Computed values

Ti2Cr3Fe [R-3m] was studied in DFT (r2SCAN), where its Ti 3d electron count per atom (filled states) equals 2.8, its occupied Ti 3d band center relative to the Fermi level equals -1.58 eV, its Cr 3d electron count per atom (filled states) equals 5.3, its occupied Cr 3d band center relative to the Fermi level equals -1.93 eV, its Fe 3d electron count per atom (filled states) equals 6.7 and its occupied Fe 3d band center relative to the Fermi level equals -2.53 eV.